Compound; Symmetry; System; Functional; E_surf [J/m2]
yttrium aluminum sulfide Y3AlS6; Pnnm, No. 58; (110) facet; r²SCAN; 0.7
tungsten boride WB4; P6_3/mmc, No. 194; (20-21) facet; r²SCAN; 3.0